* monoclinic AgC12N2H8Cl [C2, no. 5]: r2SCAN+rVV10 shifted to the HSE06 gap static index of refraction (electronic only) 1.96, ion-clamped dielectric constant 3.83, refractive index n (λ = 589 nm) 2.05, birefringence Δn at long wavelengths 0.583, refractive-index anisotropy at 589 nm 0.696, direct optical absorption onset E_onset at 1 μm⁻¹ 2.69 eV
* trigonal Ga4Sb3As [P3m1, no. 156]: r2SCAN (remark: metallic, and in good metals electrons carry most of the heat; the lattice part leaves out scattering by electrons, so may be too high) lowest ω_opt(Γ) (< 0 if imaginary) 39.56 cm-1, lattice thermal conductivity (κ_xx + κ_yy + κ_zz)/3 at 300 K 20.03 W/m·K, 300 K lattice thermal conductivity (LTC) transverse to the c axis 21.65 W/m·K, lattice thermal conductivity parallel to c (300 K) 16.78 W/m·K, directionally averaged lattice thermal conductivity at 300 K without isotope scattering 20.43 W/m·K; vs experiment: GaAs0.25Sb0.75 (alloy, F-43m): thermal conductivity = 0.058 W/(cm K), or 5.8 W/(m K) (ceramic, 300 K, total, hot pressed)
* tetragonal Th4Mn2Ni8Be3Si3As4N4 [I4/mmm, no. 139], double counting: fixed, kelvin: 600: r2SCAN+DMFT at 600 K with a fixed double counting smaller of the magnetic-ion shares of the valence and conduction band edge states in DMFT, taken as 0 when no gap exists or a wide band sets it 0.00 %
* tetragonal vanadium germanide (VGe2) [I4/mmm, no. 139]: PET-OMAD-S (machine-learned potential) atomic volume 14.3 Å3/atom
* tetragonal platinum zinc silicide (Pt5ZnSi) [P4/mmm, no. 123]: PET-OMat-S (machine-learned potential) atomic volume 15.5 Å3/atom
* rhombohedral nickel chromium telluride (NiCrTe3) [R-3, no. 148]: r2SCAN net magnetization 0.82 μ_B/atom
* monoclinic C6H2Cl2O4 [P2_1/c, no. 14], P = 3 GPa: DSH calculated smallest direct gap 2.782 eV
* C49-TiSi2(131)/Si(111):Se_Si, interface site, 1.3×10¹⁴ cm⁻²: r2SCAN (remark: a nearly equal site gives another shift; the reference site may not be converged; an idealized interface; this method failed its lab check) energy of segregation from the silicon interior to the interface -2.02 eV, segregation energy from bulk C49-TiSi2 -1.76 eV, impurity energy difference between bulk C49-TiSi2 and bulk Si, E(C49-TiSi2) − E(Si) -0.27 eV
* monoclinic Ti2Si2O7 (110) surface [C2/m, no. 12], terminated by 2 O, with Ti beneath, from the bulk band edges: r2SCAN+U E_vac − E_VBM 5.12 eV
* orthorhombic intermetallic ScCoAl2 [Pnma, no. 62]: r2SCAN formation energy -0.52 eV atom⁻¹
* SrMoO4(112)/BaGeF6(10-10) junction: r2SCAN+rVV10 work of separation 0.52 J/m^2, shortest nearest-neighbour distance across the interface 2.52 Å, interface dipole potential 0.29 eV
* orthorhombic NaNpCO5 [Pmn2_1, no. 31]: TASK largest atomic spin magnetic moment 2.288 Bohr magnetons
* monoclinic strontium rhodium fluoride (Sr2RhF8) [C2/m, no. 12]: r2SCAN formation energy -3.11 eV atom⁻¹
* L12 Mn3Rh: r2SCAN average Bader charge of Mn 0.40 e, average Bader charge of Rh -1.20 e
* monoclinic copper zinc gallium selenide (CuZnGaSe3) [Cm, no. 8], point defect Cr_Zn, in the growth limit that most favours this defect: r2SCAN with HSE06 band edges energy of formation for net charge +2 with the electron chemical potential at the VBM 1.48 eV, energy of formation for net charge +1 with the electron chemical potential at the VBM 0.75 eV, energy of formation for net charge 0 with the electron chemical potential at the VBM 1.02 eV, energy of formation for net charge -1 with the electron chemical potential at the VBM 2.15 eV
* orthorhombic sodium magnesium iridium oxide (NaMgIrO4) [Imma, no. 74]: r2SCAN shifted to the HSE06 gap calculated offset of the absorption onset above the band gap 0.23 eV, direct optical absorption onset E_onset at 10 μm⁻¹ 2.64 eV, direct contribution to the absorption coefficient at 589 nm 0.00 per μm, photovoltaic efficiency limit of a 0.5 μm film from direct optical transitions 14.7 %